First-principles data

When K2NaCo(CN)6 in P21/c is calculated with HSE, the electronic dielectric constant is 2.39, the refractive index is 1.55, the optical birefringence is 0.015, the reflectivity below the band gap is 0.046 and the α_e is 20.4 Å³ per formula unit.
We ran r²SCAN on orthorhombic Fe2SrTeO6 in Cmc21 and found that its average volume per atom is 13.2 Å3/atom.
We ran LDA on monoclinic SnNbHf2S8 in P2/m (+2% uniaxial deformation along [001]) and found that its calculated band gap is 0.00 eV.
When hexagonal Ru3ZrB2 in P6/mmm is calculated with r²SCAN (remark: metallic, and in good metals electrons carry most of the heat), the bulk-to-shear modulus ratio is 2.22, the longitudinal speed of sound is 6.82 km s⁻¹, the transverse wave speed c_T is 3.62 km s⁻¹, the Debye velocity is 4.04 km s⁻¹, the Debye temperature (Θ_D) is 518 K and the lower limit of lattice thermal conductivity is 1.4 W/m-K.
We ran r2SCAN+rVV10 on triclinic MoGaSbSe5 in P1 and found that its decomposition energy ΔE_d (compound minus competing phases) is 59 meV per atom, its cohesive energy E_c is 3.70 eV/atom and its density of states at the Fermi level is 0.05 per eV per atom.
When monoclinic Er2Ba2O5 in C2/m is calculated with GGA-PBEsol, the average volume per atom is 16.7 Å3/atom.
We ran r2SCAN+U shifted to the HSE06 gap on triclinic WCoSr2O6 in P-1 and found that its refractive index n (λ → ∞) is 2.15, its electronic dielectric constant is 4.63, its RI at 589 nm is 2.23, its birefringence in the long-wavelength limit is 0.012, its Δn at 589 nm is 0.013 and its Abbe number is 19.
When wurtzite Si0.5Ge0.5 (shear strain of +1.2% between the [11-20] and [0001] directions) is calculated with GFN1-xTB (tight binding), the softest optical mode frequency at q = 0 (negative if unstable) is 62.38 cm^-1.
When orthorhombic ZnAg2RbF5 in Immm is calculated with HSE, the calculated E_g (direct) is 3.58 eV and the calculated E_g (with SOC) is 3.40 eV.
We ran r2SCAN+SOC on holes in Mg3Sn2O7 in Cmc21 (remark: The holes are so heavy that they may hop rather than move in bands, which the calculation assumes) and found that its Seebeck coefficient (1e+18 cm⁻³ doping, 600 K) is 858 μV K⁻¹, its Seebeck coefficient (1e+19 cm⁻³ doping, 600 K) is 660 μV K⁻¹, its Seebeck coefficient (1e+20 cm⁻³ doping, 600 K) is 462 μV K⁻¹ and its Seebeck coefficient (1e+21 cm⁻³ doping, 600 K) is 265 μV K⁻¹.
We ran r2SCAN+rVV10 on LiTlThSe3 in Cmcm and found that its m_e* is 0.82 m₀.
We ran r2SCAN+rVV10 on P63/mmc Ru(10-10) on Cmc21 WP2(010) and found that its ideal work of separation is 3.69 J/m2, its d_min (film–substrate) is 2.21 Å and its Φ(Ru) − Φ(WP2) is -0.17 eV.
When trigonal Ti8BiLa7Sb8O48 in P312 is calculated with HSE, the calculated band gap is 4.07 eV.
We ran HSE06+SOC on negative charge carriers (e⁻) in monoclinic ordered Mg0.5Zn0.5Se in Cm and found that its (S²σ/τ)_max at T = 300 K is 1.7 ×10¹⁰ W/(m K² s), its (S²σ/τ)_max at T = 600 K is 4.7 ×10¹⁰ W/(m K² s) and its (S²σ/τ)_max at T = 900 K is 8.3 ×10¹⁰ W/(m K² s).
We ran GGA-PBEsol on AlGaNb2O8 in Cm and found that its softest optical mode frequency at q = 0 (negative if unstable) is 112.6 cm^-1, its average electronic part of the relative permittivity is 4.380 and its polarization-averaged long-wavelength refractive index is 2.093.
We ran r²SCAN on orthorhombic MnCaOSe in Cmc21 and found that its calcium electric field gradient (V_zz) is -3.49 ×10²¹ V/m², its Ca-site field-gradient asymmetry parameter is 0.47, its magnitude of e²qQ/h at the Ca site is 3.44 MHz, its frequency of the uppermost Ca NQR line is 0.721 MHz, its manganese electric field gradient (V_zz) is -9.01 ×10²¹ V/m² and its Mn-site field-gradient asymmetry parameter is 0.40.
We ran an optimally tuned hybrid with spin-orbit coupling on rhombohedral SnGa2CdO6 in R3 and found that its calculated band gap is 3.72 eV.
When tetragonal Pb4CaSe5 in P4/nmm is calculated with r2SCAN's bands fitted to HSE06's (with spin-orbit coupling), the HSE06 band gap of the underlying bands, including spin–orbit coupling is 0.49 eV.
When monoclinic ordered GeTe0.75S0.25 in P2/c is calculated with r2SCAN+rVV10, the sulfur electric field gradient (V_zz) is 3.49 ×10²¹ V/m², the S-site field-gradient asymmetry parameter is 0.21, the magnitude of e²qQ/h at the S site is 5.85 MHz and the frequency of the uppermost S NQR line is 2.95 MHz.
We ran r²SCAN on tetragonal Ga2Rh5Fe in I4/mmm and found that its plasma frequency ω_p is 3.96 eV, its root mean square (RMS) electron velocity on the Fermi surface is 3.48 ×10⁵ m/s, its λ × ρ_0 is 13.7 ×10⁻¹⁶ Ω m², its minimum unscreened plasma frequency is 3.91 eV, its maximum plasma frequency is 4.05 eV and its ρλ along the most favorable axis is 13.3 ×10⁻¹⁶ Ω m².
When KNpTaO6 in Imma is calculated with r²SCAN, the electron effective mass along the b axis is 2.0 m₀, the m_e* along c is 5.0 m₀ and the electron effective mass along the a axis is 9.1 m₀.
We ran PBEsol+SOC on Co4PdCu in P-6 and found that its net spin moment is 1.17 μ_B/atom.
When a film of orthorhombic CaAg (001) on orthorhombic AlInN2 (100) [wurtzite (11-20)] is calculated with r2SCAN+rVV10 (remark: this method failed a lab check: work of separation), the ideal work of separation is 2.31 J/m2.
We ran r²SCAN on hexagonal AlPdEr and found that its density of electronic states at ε_F is 0.63 per eV per atom.